Simulation summary

compound & space group & functional & net magnetic moment μ [μB/atom] \\
\hline
monoclinic Ag$_3$MoBr$_6$Cl$_2$ & C2/m & r²SCAN+U+rVV10 & 0.12 \\
NiCr2Se4 & C2/m & DFT (r2SCAN) & 0.00 \\